DFT results

formula & space group & theory & remark & result \\
\hline
wurtzite mercury telluride & - & r²SCAN+rVV10 & - & cell volume V (Z = 2) 139.1 Å³; volume per atom 34.78 Å³ \\
AlC2Nb4Ti & P-6m2, #187 & GGA-PBEsol & - & cell volume V (8 atoms) 116.5 Å³ \\
Mo4Ag3 & Fmmm & MACE-MPA-0 (machine-learned potential) & - & cell volume V 463.1 Å³; number of formula units Z 4 \\
CGeSn2 & R3m, #160 & WC & - & cell volume V (hexagonal axes, 12 atoms) 270.2 Å³; volume per atom 22.52 Å³ \\
strontium superoxide & C2/c, #15 & LDA & - & cell volume V 229.5 Å³; number of atoms in the cell 20 \\
cubic niobium monocarbide & - & r²SCAN & - & cell volume V (Z = 4) 90.01 Å³ \\
Al4Sc3Zn2 & C2/m, #12 & r²SCAN & - & cell volume V 321.8 Å³; number of formula units Z 2 \\
3R-molybdenum disulphide & - & GFN1-xTB (tight binding) & doubtful: it relaxed to a cell whose proportions differ from the given one's by over 8% & cell volume V (hexagonal axes) 160.1 Å³; number of atoms in the cell 9 \\
BiCr15LaO64Sr15 & P-4, #81 & r²SCAN & - & cell volume V 1341 Å³; number of formula units Z 1 \\
HfPV & Pnma, #62 & r²SCAN & - & cell volume V 178.2 Å³; number of atoms in the cell 12 \\
Au2BaSr2 & P21/m, #11 & r²SCAN & - & cell volume V 362.0 Å³; number of formula units Z 2 \\
CsCl-type cobalt monosilicide & - & LDA & - & cell volume V (2 atoms) 20.36 Å³ \\